Simulation summary

r2SCAN gives Sc3BO6 (Pnma) a net moment of 0.00 μB per formula unit.

r2SCAN gives monoclinic Mn16Ge3SbTe8 (No. 12) a total spin moment of 0.00 μB/formula unit.

r2SCAN predicts that Ca3Pd7C2 (R-3m) has a total magnetic moment of 0.00 μB per formula unit.

PBEsol predicts that rhombohedral barium chromate(V) (No. 166) (remark: other calculations of this phase find no net moment) has a total magnetic moment of 2.00 μB per formula unit.

r²SCAN+rVV10 gives tetragonal Rb2CdGeTe4 (No. 121) a total magnetic moment per formula unit of 0.00 μB.

PBEsol gives Sc7As4Te3 (R-3m) a net moment of 0.00 μB per formula unit.

r2SCAN predicts that La4PbSnNF (Pmn21) has a net moment per formula unit of 0.00 μB.

r2SCAN gives hexagonal hafnium nitride (No. 194) a total magnetic moment per formula unit of 0.00 μB.

r2SCAN predicts that CuPt-ordered InGaP2 has a magnetic moment of 0.00 μB/formula unit.

r2SCAN gives triclinic BaAuF6 (No. 2) a total magnetic moment per formula unit of 0.00 μB.

r²SCAN+rVV10 gives trigonal ZrVO4 (No. 164) (remark: another spin order may be lower) a magnetic moment of 1.00 μB/formula unit.

r²SCAN+rVV10 gives monoclinic Sr3LaBi3 (No. 9) a total spin moment of 0.00 μB/formula unit.

TPSS gives cubic TiNbF6 (No. 225) (remark: another spin order may be lower) a net moment of 3.00 μB per formula unit.

TPSS predicts that LiCrSe2 (P-3m1) has a net magnetic moment of 3.0 μB/formula unit.

r2SCAN predicts that Ba2WPN5 (Pmc21) has a total spin moment of 0.00 μB/formula unit.

r²SCAN+D4 predicts that tetragonal Nb7S2 (No. 139) has a net magnetic moment of 0.00 μB per formula unit.

r2SCAN predicts that Y2CoGa (Amm2) has a magnetic moment of 0.75 μB per formula unit.

r2SCAN predicts that MgNiIrIn (F-43m) has a net magnetic moment of 0.00 μB/formula unit.

r²SCAN+rVV10 gives monoclinic RbNi2P2 (No. 12) a magnetic moment of 0.00 μB per formula unit.

BEEF-vdW gives orthorhombic Ti6MoCo5 (No. 71) a net magnetic moment per formula unit of 2.64 μB.

r2SCAN predicts that Ba2Hf2Ge3O12 (P212121) has a magnetic moment of 0.00 μB per formula unit.

r²SCAN+rVV10 gives FeNb2Te3S3 (Cm) (remark: another spin order may be lower) a total magnetic moment of 2.54 μB/formula unit.

SCAN gives tetragonal Fe3Pt (No. 123) a total spin moment of 9.10 μB/formula unit.

r²SCAN+rVV10 gives orthorhombic InAl11Sb12 (No. 31) a net moment of 0.00 μB/formula unit.

r2SCAN gives LiBiO2 (P2/c) a magnetic moment of 0.00 μB per formula unit.

r2SCAN predicts that LiWS2 (P21/m) has a net moment of 0.00 μB per formula unit.

r2SCAN gives Al2GeC2 (P-3m1) a total magnetic moment of 0.00 μB per formula unit.

PBEsol+U predicts that tetragonal uranium oxysulfide (No. 129) (remark: other calculations of this phase find no net moment) has a magnetic moment per formula unit of 2.00 μB.

r²SCAN+rVV10 predicts that trigonal Cd3PCl3 (No. 164) has a total magnetic moment of 0.00 μB per formula unit.

r²SCAN+rVV10 predicts that Ba2ScAgSi2 (P-4m2) has a magnetic moment of 0.00 μB/formula unit.

r2SCAN gives orthorhombic MoCo5 (No. 65) (remark: another spin order may be lower) a net moment of 6.76 μB/formula unit.

PBE gives orthorhombic KB2F7 (No. 18) a magnetic moment per formula unit of 0.00 μB.